Calculated properties

According to r2SCAN+rVV10 with HSE06 band edges, Li on Ca's site in Ca8AsP3I4 (R-3m) (site 18h at 0.16 0.84 0.6) (remark: further charges may be stable) has a (0/-) defect level above the top of the valence band of 0.58 eV and a (0/-) defect level below the bottom of the conduction band of 1.69 eV. According to r2SCAN, a defect pair of substitutional Ge on the La site and substitutional Ge on the La site in hexagonal lanthanum oxide (P-3m1) has a (2+/0) defect level above the top of the valence band of 2.20 eV and a (0/2-) defect level above the top of the valence band of 2.89 eV. According to HSE06, a F monovacancy in cubic silver hexafluoroantimonate (AgSbF6) (Ia-3) has a (+/0) defect level above the top of the valence band of 1.76 eV, a (+/0) defect level below the bottom of the conduction band of 1.97 eV, a (0/-) defect level above the top of the valence band of 2.13 eV and a (0/-) defect level below the bottom of the conduction band of 1.60 eV. At the DD-RSH-CAM level, substitutional C on the As site in monoclinic BeSiAsP (Cc) shows a (0/-) defect level above the top of the valence band of 0.05 eV and a (0/-) defect level below the bottom of the conduction band of 1.71 eV. According to HSE06, a S monovacancy in tetragonal BeAg2SiS4 (I-4) (remark: further charges may be stable) has a (2+/0) defect level above the top of the valence band of 0.80 eV, a (2+/0) defect level below the bottom of the conduction band of 2.58 eV, a (0/-) defect level above the top of the valence band of 2.87 eV, a (0/-) defect level below the bottom of the conduction band of 0.51 eV, a (-/2-) defect level above the top of the valence band of 3.05 eV and a (-/2-) defect level below the bottom of the conduction band of 0.34 eV. According to r2SCAN with HSE06 band edges, substitutional Mg on the Cu site in delafossite copper indium oxide has a (+/0) defect level above the top of the valence band of 1.59 eV and a (+/0) defect level below the bottom of the conduction band of 0.10 eV. According to HSE06, Mn on Tb's site in TbPO4 (I41/amd) (remark: 4f levels left out) has a (+/0) defect level above the top of the valence band of 0.06 eV, a (+/0) defect level below the bottom of the conduction band of 7.82 eV, a (0/-) defect level above the top of the valence band of 1.21 eV, a (0/-) defect level below the bottom of the conduction band of 6.67 eV, a (-/4-) defect level above the top of the valence band of 7.67 eV and a (-/4-) defect level below the bottom of the conduction band of 0.21 eV. At the HSE06 level, Al on Ge's site in BeZnGe2As4 (I-4) (site 2b at 0 0 0.5) shows a (0/-) defect level above the top of the valence band of 0.03 eV and a (0/-) defect level below the bottom of the conduction band of 1.28 eV. According to r2SCAN, Mg on Al's site next to a vacancy of Al in α-Al2O3 (R-3c) (remark: Mg_Al–v_Al(-4) may not be converged; Mg_Al–v_Al can rearrange into a lower defect) has a (3-/4-) defect level above the top of the valence band of 2.04 eV. At the HSE06 level, Al on Zn's site in ZnTe (F-43m) (remark: further charges may be stable) shows a (+/-) defect level above the top of the valence band of 2.26 eV and a (+/-) defect level below the bottom of the conduction band of 0.06 eV. According to r2SCAN with HSE06 band edges, substitutional F on the O site in klebelsbergite (Sb4O10SH2) (Wyckoff position 4a (0.12, 0.49, 0.59)) (remark: further charges may be stable) has a (+/-) defect level above the top of the valence band of 3.04 eV and a (+/-) defect level below the bottom of the conduction band of 1.61 eV. At the r2SCAN+rVV10 with HSE06 band edges level, interstitial F in ZB indium phosphide (remark: further charges may be stable) shows a (+/-) defect level above the top of the valence band of 0.10 eV and a (+/-) defect level below the bottom of the conduction band of 1.31 eV. According to DD-RSH-CAM, substitutional N on the O site in orthorhombic TaRhSr4O8 (Cmmm) (Wyck. 8o, x/a = 0.25, y/b = 0, z/c = 0.25) has a (+/0) defect level above the top of the valence band of 1.34 eV, a (+/0) defect level below the bottom of the conduction band of 3.81 eV, a (0/-) defect level above the top of the valence band of 1.68 eV and a (0/-) defect level below the bottom of the conduction band of 3.48 eV. According to HSE06, substitutional Ti on the Al site in orthorhombic Al2Ba3F12 (Pnnm) has a (+/0) defect level above the top of the valence band of 4.04 eV, a (+/0) defect level below the bottom of the conduction band of 5.17 eV, a (0/-) defect level above the top of the valence band of 6.90 eV, a (0/-) defect level below the bottom of the conduction band of 2.31 eV, a (-/3-) defect level above the top of the valence band of 8.50 eV and a (-/3-) defect level below the bottom of the conduction band of 0.71 eV. At the r2SCAN with HSE06 band edges level, substitutional N on the S site in orthorhombic strontium thioaluminate (SrAl2S4) (Fddd) (32h site at (0.01, 0.35, 0.5)) shows a (0/-) defect level above the top of the valence band of 1.46 eV and a (0/-) defect level below the bottom of the conduction band of 3.35 eV. According to r2SCAN+rVV10 with HSE06 band edges, interstitial H in W3Te2Se4 (P-6m2) has a (+/0) defect level above the top of the valence band of 1.04 eV and a (+/0) defect level below the bottom of the conduction band of 0.05 eV.